Computed values

ThAu (Cmcm) by DFT (r2SCAN) → cell volume 210.8 Å³, number of formula units Z 4, volume per atom 26.35 Å³
triclinic NaPu2F8 (P-1, No. 2) by DFT (r2SCAN) → unit cell volume (11 atoms) 151.2 Å³
indium(III) antimonide by DFT (LDA) → unit cell volume 270.2 Å³, number of atoms in the cell 8
palladium(II) selenide (P4<sub>2</sub>/m) by DFT (r2SCAN) → cell volume 320.8 Å³, number of atoms in the cell 16, volume per atom 20.05 Å³
PtPb4 (Ccce) by DFT (PBE) → unit-cell volume (20 atoms) 586.0 Å³
SnCd<sub>2</sub>SeTe<sub>2</sub> (P-3m1) by DFT (LDA) → volume of the conventional unit cell 155.4 Å³, number of formula units Z 1
TaPdTe<sub>2</sub> (P2<sub>1</sub>/c) by r2SCAN+D3(BJ) → unit cell volume 387.8 Å³, number of atoms in the cell 16
SrGeTa<sub>2</sub>O<sub>8</sub> (C2/m) by DFT (PBEsol) → volume of the unit cell (Z = 2) 360.4 Å³
Rb2RaCd2O4 (C2/m) by DFT (r2SCAN) → unit cell volume (Z = 2) 392.6 Å³
Pb<sub>2</sub>CrWO<sub>6</sub> (Fm-3m) by CHGNet 0.3.0 (machine-learned potential) → cell volume V (Z = 4) 520.4 Å³
IrPtGe<sub>2</sub> (Pmn2<sub>1</sub>) by DFT (r2SCAN) → conventional cell volume 127.4 Å³, number of formula units Z 2
SrAu2AgAl2 (P-3m1) by SevenNet-l3i5 (machine-learned potential) → unit cell volume (6 atoms) 129.6 Å³
LiLaAl2 (Cmcm) by DFT (r2SCAN) → unit cell volume 392.3 Å³, number of formula units Z 4
hexagonal RbMo3S3 (P6_3/m, No. 176) by DFT (r2SCAN) → unit cell volume 317.1 Å³, number of formula units Z 2
TaW<sub>2</sub>Al<sub>5</sub> (P4/mmm) by EAM (force field) (remark: doubtful: it relaxed to a cell whose proportions differ from the given one's by over 8%) → volume of the conventional unit cell 137.5 Å³, number of formula units Z 1
ScInSe2 (R-3m) by r2SCAN+rVV10 → unit cell volume (hexagonal axes, Z = 3) 300.7 Å³
CaPb3Se4 (Cmmm) by DFT (PBEsol) → unit cell volume 445.2 Å³, number of formula units Z 2
BiS2 (C2/c) by hybrid DFT (HSE06) → volume of the unit cell (24 atoms) 601.9 Å³, volume per atom 25.08 Å³
CsRbSn<sub>2</sub>Br<sub>6</sub> (P4/mmm) by DFT (PBE) → unit cell volume 818.3 Å³, number of formula units Z 2
half-Heusler TiNiSn (F-43m) by DFT (r2SCAN) → volume of the unit cell (12 atoms) 205.9 Å³, volume per atom 17.16 Å³
ruthenium(VIII) oxide (I-42m) by DFT (LDA) → unit cell volume (Z = 2) 134.9 Å³
CsGe (I41/acd) by HSEsol → cell volume 2382 Å³, number of atoms in the cell 64, volume per atom 37.22 Å³
ReTe<sub>2</sub>Cl<sub>12</sub> (P-1) by r2SCAN+rVV10 → cell volume V 404.1 Å³, number of atoms in the cell 15
Ag<sub>3</sub>Cu<sub>2</sub> (P4/nmm) by DFT (PBEsol) → unit cell volume 145.3 Å³, number of formula units Z 2